DFT results

With HSE06 hybrid DFT, we obtain for NbNi7 (P-6m2) a cell volume V of 89.66 Å³, a number of formula units Z of 1 and a volume per atom of 11.21 Å³.
Calculations on cubic perovskite BaMnO3 with PET-OMat-S (machine-learned potential) yield a cell volume V of 64.84 Å³ and a number of formula units Z of 1.
With HSE06 hybrid DFT, we obtain for Cu2MgSiSeS3 (Cm) a cell volume V of 314.9 Å³, a number of atoms in the cell of 16 and a volume per atom of 19.68 Å³.
With r²SCAN+rVV10, we obtain for chalcopyrite TlAgSe2 (I-42d) a cell volume V (16 atoms) of 459.4 Å³ and a volume per atom of 28.71 Å³.
Calculations on In4PAs3 (Pmm2) with PET-MAD-S 1.6 (machine-learned potential) yield a cell volume V of 221.7 Å³, a number of atoms in the cell of 8 and a volume per atom of 27.72 Å³.
Calculations on Yb (Fm-3m) with HSEsol yield a cell volume V (4 atoms) of 161.3 Å³.
With PET-MAD-S 1.6 (machine-learned potential), we obtain for HfMoCSi (R3m) a cell volume V (hexagonal axes) of 169.1 Å³ and a number of atoms in the cell of 12.
With DFT-LDA, we obtain for 1T-VSe2 (remark: doubtful) a cell volume V (3 atoms) of 54.75 Å³.
With SevenNet-l3i5 (machine-learned potential), we obtain for BeSiSb2 (Pmm2) a cell volume V (4 atoms) of 98.50 Å³ and a volume per atom of 24.63 Å³.
With r2SCAN meta-GGA, we obtain for DyNiSb2 (P4/nmm) a cell volume V of 176.7 Å³ and a number of atoms in the cell of 8.
With r2SCAN meta-GGA, we obtain for Cu2InAlSeS3 (P1) a cell volume V of 163.8 Å³, a number of formula units Z of 1 and a volume per atom of 20.48 Å³.
Calculations on Ag2AlBSe4 (I-4) with r²SCAN-L yield a cell volume V (Z = 2) of 352.6 Å³.
Calculations on CaFeOs2C4 (Cmcm) with GGA-PBE yield a cell volume V (Z = 4) of 332.8 Å³ and a volume per atom of 10.40 Å³.
With r2SCAN meta-GGA, we obtain for Ge3Si3N8 (C2) a cell volume V of 291.0 Å³, a number of formula units Z of 2 and a volume per atom of 10.39 Å³.
Calculations on Mg3CdO4 (Cmmm) with HSE06 hybrid DFT yield a cell volume V of 165.1 Å³, a number of formula units Z of 2 and a volume per atom of 10.32 Å³.
With r²SCAN0, we obtain for NiSO4·H2O (C2/c) a cell volume V (36 atoms) of 339.8 Å³.
With GGA-PBEsol, we obtain for Au2CdSnS3Se (Cm) a cell volume V (16 atoms) of 382.6 Å³.
With HSE06 hybrid DFT, we obtain for Pd3Ga2 (I4/mmm) a cell volume V (Z = 2) of 146.2 Å³.
With GGA-PBEsol, we obtain for In2NSb (Pmc2_1) a cell volume V of 187.7 Å³ and a number of formula units Z of 2.
With MACE-MPA-0 (machine-learned potential), we obtain for KNbO3 (Amm2) a cell volume V (10 atoms) of 137.5 Å³.
With r2SCAN meta-GGA, we obtain for Al2Se3 (Cc) a cell volume V of 507.0 Å³, a number of formula units Z of 4 and a volume per atom of 25.35 Å³.
Calculations on InGaN2 (P-4m2) with GFN1-xTB (tight binding) yield a cell volume V (4 atoms) of 59.33 Å³.
Calculations on Ti4SeS3Te4 (Cm) with r²SCAN+D3(BJ) yield a cell volume V of 566.4 Å³ and a number of formula units Z of 2.
With r²SCAN+rVV10, we obtain for Bi4Te3Se3 (P-3m1) a cell volume V of 653.0 Å³ and a number of atoms in the cell of 20.